First-principles data

Zn3Sb2 (P-3m1)
functional: DFT (r2SCAN)
unit cell volume: 110.6 Å³
number of formula units Z: 1

Mo4Se5Te3 (Pm)
functional: SevenNet-0+D3(BJ) (machine-learned potential)
unit cell volume: 264.2 Å³
number of formula units Z: 1

SiC (P3m1)
functional: GFN1-xTB (tight binding)
remark: doubtful: it relaxed to a cell whose proportions differ from the given one's by over 8%
unit cell volume (12 atoms): 144.9 Å³

CdSr2O2Br2 (C2/m)
functional: DFT-PBEsol
unit cell volume: 315.6 Å³
number of formula units Z: 2

ε-ZrH2 (I4/mmm)
functional: DFT-PBEsol
unit cell volume: 53.59 Å³
number of formula units Z: 2
volume per atom: 8.932 Å³

Al2MgSeS3 (Cm)
functional: DFT-PBEsol
unit cell volume (14 atoms): 311.7 Å³

Ta2PtO6 (P4_2/mnm)
functional: PET-OMat-S (machine-learned potential)
unit cell volume: 225.2 Å³
number of atoms in the cell: 18
volume per atom: 12.51 Å³

VAlO2Se2 (P-6m2)
functional: PBE+D3(BJ)
unit cell volume (Z = 1): 87.46 Å³
volume per atom: 14.58 Å³

ZnCdS2 (P3m1)
functional: PET-OMat-S (machine-learned potential)
unit cell volume: 184.8 Å³
number of formula units Z: 2
volume per atom: 23.10 Å³

CdMgSi2P4 (I-4)
functional: DFT (r2SCAN)
unit cell volume: 336.6 Å³
number of formula units Z: 2

Li4C2PN3 (Amm2)
functional: PET-OMat-S (machine-learned potential)
unit cell volume: 294.6 Å³
number of atoms in the cell: 20

VRhSr2O6 (I4/m)
functional: DFT (r2SCAN)
unit cell volume (20 atoms): 232.2 Å³

plattnerite (PbO2)
functional: DFT-PBE
unit cell volume: 88.53 Å³
number of atoms in the cell: 6

Na5FeO4 (Pmmn)
functional: PBE+U
unit cell volume: 295.8 Å³
number of atoms in the cell: 20

MnCsBr3 (P6_3/mmc)
functional: hybrid DFT (HSE06)
remark: not the ground state
unit cell volume (10 atoms): 346.2 Å³

AlPd2Lu (Fm-3m)
functional: DFT (r2SCAN)
unit cell volume (Z = 4): 273.8 Å³

MoSTe (P63mc)
functional: PBE+D3(BJ)
unit cell volume: 121.6 Å³
number of atoms in the cell: 6

SnTiSe4 (I-4)
functional: MACE-MPA-0 (machine-learned potential)
unit cell volume: 407.8 Å³
number of atoms in the cell: 12
volume per atom: 33.98 Å³

Ag2BC2 (I4/mmm)
functional: DFT-PBEsol
unit cell volume (10 atoms): 121.7 Å³
volume per atom: 12.17 Å³

Mn3Cr (Pm-3m)
functional: MS-PBEl
unit cell volume (4 atoms): 42.55 Å³

Co3O2F4 (P-1)
functional: r2SCAN+U
unit cell volume (18 atoms): 197.5 Å³
volume per atom: 10.97 Å³

Zn4PdAg3Ba2 (C222)
functional: SevenNet-0 (machine-learned potential)
remark: doubtful: it relaxed to a cell whose proportions differ from the given one's by over 8%
unit cell volume (20 atoms): 473.2 Å³

BiAg3S3 (R3c)
functional: DFT (r2SCAN)
unit cell volume (hexagonal axes): 959.3 Å³
number of atoms in the cell: 42

MgSiAs2 (Pna2_1)
functional: LAK
unit cell volume: 385.6 Å³
number of atoms in the cell: 16
volume per atom: 24.10 Å³